Simulation summary

When a monoclinic Ag2ZnSiO4 (010)/trigonal CaMg2N2 (10-11) heterostructure is calculated with r²SCAN+rVV10 with HSE06 band edges, the valence band lineup (film measured from the substrate) is -1.49 eV and the conduction band lineup (film measured from the substrate) is -2.62 eV.
We ran r²SCAN+rVV10 with HSE06 band edges on a monoclinic LuNbO4 (110)/mullite-type Bi2Al4O9 (010) heterostructure and found that its valence band lineup (film measured from the substrate) is -0.38 eV and its conduction band lineup (film measured from the substrate) is 0.97 eV.
We ran r²SCAN+rVV10 with HSE06 band edges on a TiO2 (100) [P4_2/mnm]/hexagonal SrAgP (10-14) heterostructure, fit 3 and found that its valence band lineup (film measured from the substrate) is -3.17 eV and its conduction band lineup (film measured from the substrate) is -0.739 eV.
We ran r²SCAN+rVV10 with HSE06 band edges on I-42d ZnSnP2(100) on P4/nmm BaHfN2(001) and found that its valence band lineup (film measured from the substrate) is 0.383 eV and its conduction band lineup (film measured from the substrate) is -0.0422 eV.
We ran r²SCAN+rVV10 with HSE06 band edges on a trigonal B2O3 (01-11)/orthorhombic GeF2 (011) heterostructure and found that its valence band lineup (film measured from the substrate) is -2.01 eV and its conduction band lineup (film measured from the substrate) is 1.36 eV.
We ran r²SCAN+rVV10 with HSE06 band edges on a cubic SrCl2 (110)/β-SiB3 (010) heterostructure and found that its valence band lineup (film measured from the substrate) is -2.72 eV and its conduction band lineup (film measured from the substrate) is 1.74 eV.
We ran r²SCAN+rVV10 with HSE06 band edges on Pmc21 InGaN2(010) [wurtzite (10-10)] on Pna21 MgGeN2(010) and found that its valence band lineup (film measured from the substrate) is 0.06 eV and its conduction band lineup (film measured from the substrate) is -2.51 eV.
When a cubic KZnF3 (100)/cubic SrTiO3 (100) heterostructure is calculated with r²SCAN+rVV10 with HSE06 band edges, the valence band lineup (film measured from the substrate) is -1.96 eV and the conduction band lineup (film measured from the substrate) is 1.08 eV.